First-principles data

La6HfO12 in #148 by DFT-r2SCAN -> μ_0M_s 0.075 T, DOS spin polarization at EF -99 %
HfNb2Mn3 in #123 by DFT-r2SCAN -> μ_0M_s 0.045 T, DOS spin polarization at EF -57 %
Ce2TiTaN5 in #36 by DFT-r2SCAN -> μ_0M_s 0.15 T, DOS spin polarization at EF 82 %
NaLi2PuCl6 in #146 by DFT-r2SCAN -> μ_0M_s 0.25 T
BaCo4Sn6 in I-42m by DFT-r2SCAN -> μ_0M_s 0.11 T, DOS spin polarization at EF 99 %
ScNbSi in #129 by DFT-r2SCAN -> μ_0M_s 0.12 T, DOS spin polarization at EF 16 %
FeNb3(PO4)6 in #146 by r²SCAN+U -> μ_0M_s 0.12 T
K2Pu3O8(TeO3)2 in P-1 by DFT-r2SCAN -> μ_0M_s 0.20 T